{"compound": "GaSe", "space_group": "C2", "method": "vdW-DF-cx", "cell volume [Å³]": 783.4, "number of atoms in the cell": 32}
{"compound": "PdTe", "space_group": "R3m, No. 160", "method": "r2SCAN+SOC", "cell volume (hexagonal axes, Z = 9) [Å³]": 409.6, "volume per atom [Å³]": 22.76}
{"compound": "Li2B3N3Br2", "space_group": "P321, No. 150", "method": "rev-vdW-DF2", "cell volume [Å³]": 163.0, "number of atoms in the cell": 10, "volume per atom [Å³]": 16.30}
{"compound": "zinc-blende AlP", "space_group": "F-43m", "method": "PBE", "cell volume (8 atoms) [Å³]": 167.2}
{"compound": "cubic ZnO2", "method": "r2SCAN", "cell volume (12 atoms) [Å³]": 115.7}
{"compound": "CuAu2AsSe4", "space_group": "I-42m", "method": "HSE06", "cell volume [Å³]": 388.4, "number of formula units Z": 2}
{"compound": "Au3PdSr2Ba2", "space_group": "Pmm2, No. 25", "method": "MACE-MPA-0 (machine-learned potential)", "cell volume (Z = 1) [Å³]": 255.7, "volume per atom [Å³]": 31.96}
{"compound": "Al3Ru2", "space_group": "I4/mmm, No. 139", "method": "PBEsol", "cell volume (Z = 2) [Å³]": 134.5}
{"compound": "TcNiAc2O6", "space_group": "P4/mbm, No. 127", "method": "r2SCAN+U", "cell volume (Z = 2) [Å³]": 257.6}
{"compound": "NbAl8", "space_group": "I4/mmm", "method": "PET-OMat-S (machine-learned potential)", "cell volume [Å³]": 297.8, "number of formula units Z": 2}
{"compound": "Pb2KCl5", "space_group": "I4/mcm, No. 140", "method": "r2SCAN+rVV10", "cell volume [Å³]": 856.6, "number of atoms in the cell": 32}
{"compound": "TiSnO3", "space_group": "P21/m, No. 11", "method": "rVV10", "cell volume [Å³]": 149.2, "number of formula units Z": 2}
{"compound": "LaSeAt", "space_group": "R-3m, No. 166", "method": "r2SCAN+D3(BJ)", "cell volume (hexagonal axes, Z = 6) [Å³]": 700.4, "volume per atom [Å³]": 38.91}
{"compound": "Nb2SnBiS4", "space_group": "P-3m1, No. 164", "method": "r2SCAN+rVV10", "cell volume [Å³]": 340.6, "number of atoms in the cell": 16}
{"compound": "Al2LiSc2", "space_group": "P4/mbm, No. 127", "method": "r2SCAN", "cell volume [Å³]": 202.6, "number of formula units Z": 2}
{"compound": "BaCaPtSi3", "space_group": "Fmmm", "method": "r2SCAN", "cell volume (Z = 8) [Å³]": 1121}